Computed values

## NaMgBi [P4/nmm]
r2SCAN meta-GGA results
unit cell volume: 173.4 Å³
number of atoms in the cell: 6

## AuHg2GaS4 [I-42m]
BLYP results
unit cell volume: 422.0 Å³
number of formula units Z: 2

## ZrRh2Pd [P4/mmm]
LAK results
unit cell volume: 65.35 Å³
number of formula units Z: 1

## SnTiPtSe6 [P312]
r2SCAN+D3(BJ) results
unit cell volume (Z = 1): 216.4 Å³